DFT results

r2SCAN, of the electrons alone, at long wavelengths gives orthorhombic silver orthothiophosphate (Ag3PS4) (space group Pmn21, No. 31) a RI of 2.535 and a refractive index anisotropy (Δn) of 0.055.